Calculated properties

MnBi6Se10 [R-3m, No. 166], for T = 300 K | r2SCAN+rVV10 | frequency at 50% cumulative lattice thermal conductivity for 100 nm grains: 40 1/cm | frequency at 90% cumulative lattice thermal conductivity for 100 nm grains: 123 1/cm
CoNiGeO4 [Imma, No. 74] | r2SCAN+U | root-mean-square displacement of Ni along one axis at 298 K: 0.064 Å | root-mean-square displacement of Co along one axis at 298 K: 0.066 Å | root-mean-square displacement of Ge along one axis at 298 K: 0.056 Å | root-mean-square displacement of O along one axis at 298 K: 0.070 Å
Mn2Ga2S5 [P-3m1] | r2SCAN+SOC (remark: not the ground state) | magnetic moment per atom: 1.11 μB/atom
BiLaBa2O6 [Pn-3, No. 201] | r²SCAN | energy above the hull (EAH): 13 meV/atom | cohesive energy per atom: 5.32 eV atom⁻¹ | mass per unit volume: 6.96 g/cm^3 | DFT+SOC formation energy: -2.540 eV atom⁻¹
Fe2Y7Te2 [Imm2, No. 44] | r²SCAN | yttrium 4d density of states at the Fermi energy per eV per yttrium atom: 0.37 | iron 3d density of states at the Fermi energy per eV per iron atom: 0.22 | tellurium 5s density of states at the Fermi energy per eV per tellurium atom: 0.006 | tellurium 5p density of states at the Fermi energy per eV per tellurium atom: 0.036
barentsite (Na7Al(CO3)2(HCO3)2F4) | r²SCAN | electron Fröhlich parameter αe: 3.43 | electron polaron binding energy Ep: 217 meV | electron polaron effective mass: 1.3 m0 | hole–LO-phonon Fröhlich coupling αh: 20.0 | average ħω_LO: 60 meV
PdP2 [Pa-3, No. 205] | r²SCAN | vib. free energy (50 K): 53 meV/atom | vib. free energy (100 K): 52 meV/atom | vib. free energy (200 K): 43 meV/atom | vib. free energy (298 K): 25 meV/atom | vib. free energy (600 K): -68 meV/atom | vib. free energy (1000 K): -249 meV/atom
Sn2HfSiO8 [Pmmm, No. 47] | HSE | calculated VBM–CBM gap: 3.74 eV
Al2Fe5V [I4/mmm, No. 139] | r²SCAN | real permittivity ε′ at 633 nm: 6.7 | ε2 at 633 nm: 23
AlTlF4 [P4/mmm, No. 123] | r²SCAN | occupation n_2p per F atom: 5.7 | DOS-weighted average of E − E_VBM over occupied F 2p states: -3.11 eV
(001)-oriented In2IrBa surface [Cmcm, No. 63], 16.1-Å-thick slab | r²SCAN | DOS within ~0.2 eV of EF: 0.500 states/eV per atom
Bi2LaLi2K [P-3m1, No. 164] | PET-OMAD-S (machine-learned potential) | cell volume per atom: 30.2 A^3/atom
WLa6O12 [R-3, No. 148] | r²SCAN | mean on-site interatomic force constant (IFC) for La: 201 N/m | mean on-site interatomic force constant (IFC) for W: 490 N/m | mean on-site interatomic force constant (IFC) for O: 149 N/m
Ti4HfN4 [I4/m, No. 87] | r²SCAN | shear modulus of elasticity: 140 GPa | Young's modulus: 352 GPa
NiAg2Sr2O2Se2 [I4/mmm, No. 139] | r2SCAN and PBEsol+U | electronic part of the relative permittivity (εel): 7.93 | real part of the refractive index: 2.82 | birefringence δ: 0.176 | reflectivity below the band gap: 0.226 | αe: 27.1 Å³ per formula unit | highest longitudinal-optic (LO) polar mode frequency: 464 1/cm
(001)-oriented Hf2Sb surface [I4/mmm, No. 139], 9.4-Å-thick slab | PET-OMat-S (machine-learned potential) | surface energy σ: 1.95 J m⁻²
NiIrSi4 [R-3m, No. 166] | r²SCAN | DOS within ~0.2 eV of EF: 0.184 states/eV per atom
C15H13FN2S [P-1] | r2SCAN+rVV10 | energy separation ΔE to the next valence band: 0.10 eV
RhAlCl6 [C2, No. 5] | r2SCAN+rVV10 | average Al Bader charge: 2.46 e | average Rh Bader charge: 1.01 e | average Cl Bader charge: -0.58 e
amorphous B0.8Ge0.2O1.6 on 4H-SiC | dielectric-dependent PBE0 (remark: a learned potential made the glass) | calculated gate dielectric bandgap: 9.447 eV
Ag2Sc2TiS6 [P-31m], electrons | r2SCAN with spin–orbit coupling (remark: The undoped crystal's own electrons and holes change the coefficient by 10 μV/K or more up to 10¹⁸ per cm³ at 600 K and up to 10¹⁹ at 900 K, and the second set's often at heavier doping and lower temperature too. Those values, of which some even have their sign reversed, hang on the gap, and on giving electrons and holes the same relaxation time. r2SCAN usually makes a gap too narrow. HSE06 gives these bands a gap of 1.23 eV) | (PF/τ)_max (300 K): 12 ×10¹⁰ W/(m K² s) | (PF/τ)_max (600 K): 27 ×10¹⁰ W/(m K² s) | (PF/τ)_max (900 K): 38 ×10¹⁰ W/(m K² s)
Ga2CuAgO4 [P-6m2, No. 187], cobalt substitutional on copper (CoCu), in the growth limit that most favours this defect | r2SCAN with HSE06 band edges | defect formation energy of the 0 charge state for EF at the valence band edge: 1.81 eV
IBr [Cmcm, No. 63] | optB86b-vdW (remark: doubtful: it relaxed to a cell whose proportions differ from the given one's by over 8%) | lowest Γ-point phonon frequency excluding acoustic modes (imaginary reported as negative): 34.15 1/cm
YPS4 [I41/acd], Cl on S's site, site 32g at 0.09 0.11 0.0, in the growth that favours it most | r2SCAN with HSE06 band edges (remark: further charges may be stable) | defect formation energy of the +1 charge state for EF at the valence band edge: -0.47 eV | defect formation energy of the 0 charge state for EF at the valence band edge: 1.39 eV | defect formation energy of the -1 charge state for EF at the valence band edge: 3.21 eV